Calculated properties

Compound  Space group  System  Method  Remark  Result
Sc₂NiGa₈  P4/mmm, No. 123  -  r2SCAN, quasi-harmonic to first order, at constant pressure, with the electrons' part, if any  -  heat capacity at constant pressure at 300 K by r2SCAN 271 J/(mol K)
Pt₃Ni₅  R-3m, No. 166  at 2.5 GPa  PBEsol+DMFT  -  electronic heat capacity coefficient γ 102.00 mJ/(mol K²)
Ti₄V₃Ni₅  Amm2, No. 38  -  DFT (r2SCAN)  -  energy above hull 43 meV/atom; cohesive energy 4.95 eV/atom; states at Fermi level 0.99 per eV per atom; unenhanced Sommerfeld coefficient 28.0 mJ/(mol K²); density 6.67 g/cm³
LaMn₂GeC  Cmcm, No. 63  -  DFT (r2SCAN)  -  energy above hull 59 meV/atom; cohesive energy 4.77 eV/atom; states at Fermi level 0.47 per eV per atom; unenhanced Sommerfeld coefficient 5.50 mJ/(mol K²); density 6.56 g/cm³
Ba₂GaAsO  P2₁/m, No. 11  -  r2SCAN+rVV10  -  isochoric heat capacity (50 K) 52.5 J/(mol K); isochoric heat capacity (100 K) 87.5 J/(mol K); isochoric heat capacity (200 K) 110.0 J/(mol K); isochoric heat capacity (298 K) 117.0 J/(mol K); isochoric heat capacity (600 K) 122.5 J/(mol K); isochoric heat capacity (1000 K) 124.0 J/(mol K)
V₇S₈  P-1, No. 2  -  DFT (r2SCAN)  -  isochoric heat capacity (50 K) 44 J/(mol K); isochoric heat capacity (100 K) 158 J/(mol K); isochoric heat capacity (200 K) 286 J/(mol K); isochoric heat capacity (298 K) 330 J/(mol K); isochoric heat capacity (600 K) 363 J/(mol K); isochoric heat capacity (1000 K) 370 J/(mol K)
CuAuAl2Se4  I-42m  -  DFT (r2SCAN)  -  isochoric heat capacity (50 K) 71.2 J/(mol K); isochoric heat capacity (100 K) 124.0 J/(mol K); isochoric heat capacity (200 K) 170.4 J/(mol K); isochoric heat capacity (298 K) 184.8 J/(mol K); isochoric heat capacity (600 K) 196.0 J/(mol K); isochoric heat capacity (1000 K) 198.4 J/(mol K)
CrCo₃  Pm-3m, No. 221  -  PBEsol+DMFT  -  electronic heat capacity coefficient γ 33.732 mJ/(mol K²)
Hf₃Ru₂Ir  P4/mmm, No. 123  -  DFT (r2SCAN)  -  energy above hull 37 meV/atom; cohesive energy 7.36 eV/atom; states at Fermi level 0.42 per eV per atom; unenhanced Sommerfeld coefficient 5.94 mJ/(mol K²); density 15.11 g/cm³; formation energy with spin-orbit coupling -0.898 eV/atom
BaPdGa  C2/m, No. 12  -  DFT (r2SCAN)  -  energy above hull 28 meV/atom; cohesive energy 3.67 eV/atom; states at Fermi level 0.52 per eV per atom; unenhanced Sommerfeld coefficient 3.69 mJ/(mol K²); density 6.28 g/cm³
BaAgBiS₃  P2₁/m, No. 11  -  r2SCAN+rVV10  -  isochoric heat capacity (50 K) 61.8 J/(mol K); isochoric heat capacity (100 K) 106.8 J/(mol K); isochoric heat capacity (200 K) 135.6 J/(mol K); isochoric heat capacity (298 K) 142.8 J/(mol K); isochoric heat capacity (600 K) 148.2 J/(mol K); isochoric heat capacity (1000 K) 148.8 J/(mol K)
Y₂Cu₂O₅(010)  C2/m, No. 12  5.8 Å film  PBEsol+DMFT  -  electronic heat capacity coefficient γ 42.498 mJ/(mol K²)
ZrPd2Ag  P4/mmm  -  PBEsol+DMFT  -  electronic heat capacity coefficient γ 3.272 mJ/(mol K²)
Co₂N  Pbcn, No. 60  -  PBEsol+DMFT  -  electronic heat capacity coefficient γ 12.372 mJ/(mol K²)
Ti2Mn2Ir2AlSi  P-4m2  -  DFT (r2SCAN)  -  energy above hull 67 meV/atom; cohesive energy 5.52 eV/atom; states at Fermi level 0.06 per eV per atom; unenhanced Sommerfeld coefficient 1.20 mJ/(mol K²); density 10.17 g/cm³; formation energy with spin-orbit coupling -0.721 eV/atom
Ca₂Ag₂Au₁₅  R-3m, No. 166  -  DFT (r2SCAN)  -  energy above hull 27 meV/atom; cohesive energy 3.50 eV/atom; states at Fermi level 0.24 per eV per atom; unenhanced Sommerfeld coefficient 10.8 mJ/(mol K²); density 14.51 g/cm³; formation energy with spin-orbit coupling -0.284 eV/atom
Se₀.₆₅Ge₀.₂₅Ga₀.₁ glass  -  -  r2SCAN+rVV10  a learned potential made the glass  vibrational entropy at 300 K 4.73 k_B per atom; zero-point energy 28.5 meV/atom
Ni₂Sn  P6₃/mmc, No. 194  -  r2SCAN, harmonic  -  ratio of the lowest phonon gap's upper edge to its lower (1 if there is no gap) by r2SCAN 1; zero-point energy by r2SCAN 28.1 meV per atom; vibrational entropy at 298 K by r2SCAN 109.8 J/(mol K)
Ba₃Zr₂S₆  R-3c, No. 167  -  r2SCAN+rVV10  -  energy above hull 0.0 meV/atom; cohesive energy 5.60 eV/atom; states at Fermi level 0.23 per eV per atom; unenhanced Sommerfeld coefficient 6.1 mJ/(mol K²); density 4.67 g/cm³
Co₄Ga₃Ge  R3, No. 146  -  PBEsol+DMFT  -  electronic heat capacity coefficient γ 30.064 mJ/(mol K²)
HfNb2B6  P6/mmm  -  DFT (r2SCAN)  -  energy above hull 5 meV/atom; cohesive energy 7.12 eV/atom; states at Fermi level 0.25 per eV per atom; unenhanced Sommerfeld coefficient 5.22 mJ/(mol K²); density 8.39 g/cm³; formation energy with spin-orbit coupling -0.857 eV/atom
CSi₉  Imm2, No. 44  -  DFT (PBEsol)  -  lowest optical phonon at the zone centre (negative if imaginary) 116.1 cm⁻¹; mean linear thermal expansion coefficient at 300 K 1.888 10⁻⁶/K; mean Grüneisen parameter at 300 K 0.324; heat capacity at constant pressure at 300 K 193.1 J/(mol K); entropy at 298.15 K 186.1 J/(mol K)
Co4NiPt3  Cm  on the lattice of Co4PdPt3  PBEsol+DMFT  -  electronic heat capacity coefficient γ 165.04 mJ/(mol K²)
SrSbAs  P2₁/m, No. 11  -  r2SCAN+rVV10  -  energy above hull 18 meV/atom; cohesive energy 3.47 eV/atom; states at Fermi level 0.02 per eV per atom; unenhanced Sommerfeld coefficient 0.15 mJ/(mol K²); density 5.17 g/cm³; formation energy with spin-orbit coupling -0.867 eV/atom
A15 Cr₃Ir  -  -  DFT (r2SCAN)  -  vibrational entropy (50 K) 7.2 J/(mol K); vibrational entropy (100 K) 31.6 J/(mol K); vibrational entropy (200 K) 80.8 J/(mol K); vibrational entropy (298 K) 116.0 J/(mol K); vibrational entropy (600 K) 183.2 J/(mol K); vibrational entropy (1000 K) 233.2 J/(mol K)
roquesite (CuInS₂)  -  -  DFT (r2SCAN)  -  vibrational entropy (50 K) 18.4 J/(mol K); vibrational entropy (100 K) 48.4 J/(mol K); vibrational entropy (200 K) 97.6 J/(mol K); vibrational entropy (298 K) 132.8 J/(mol K); vibrational entropy (600 K) 199.2 J/(mol K); vibrational entropy (1000 K) 249.6 J/(mol K)
Sr₃PdIn₂  Pnma, No. 62  -  DFT (r2SCAN)  -  energy above hull 50 meV/atom; cohesive energy 2.93 eV/atom; states at Fermi level 0.76 per eV per atom; unenhanced Sommerfeld coefficient 10.74 mJ/(mol K²); density 4.88 g/cm³
Ca6ZrS8  Fm-3m  -  DFT (r2SCAN)  -  isochoric heat capacity (50 K) 61 J/(mol K); isochoric heat capacity (100 K) 195 J/(mol K); isochoric heat capacity (200 K) 310 J/(mol K); isochoric heat capacity (298 K) 344 J/(mol K); isochoric heat capacity (600 K) 366 J/(mol K); isochoric heat capacity (1000 K) 370 J/(mol K)
HfCoSn  P-62m, No. 189  -  PBEsol+DMFT  -  electronic heat capacity coefficient γ 2.883 mJ/(mol K²)
TiSb₂  I4/mcm, No. 140  -  a learned potential, harmonic, on a structure that the potential relaxed and DFT didn't  -  ratio of the lowest phonon gap's upper edge to its lower (1 if there is no gap) by a learned potential 1.04; zero-point energy by a learned potential 29.6 meV per atom; vibrational entropy at 298 K by a learned potential 104.1 J/(mol K)
V2IrNi2Si4  P3m1  -  PBEsol+DMFT  -  electronic heat capacity coefficient γ 39.393 mJ/(mol K²)
Ag₂O₃  Fdd2, No. 43  -  r2SCAN, harmonic, at constant volume  -  harmonic heat capacity at 298 K by r2SCAN 97.0 J/(mol K)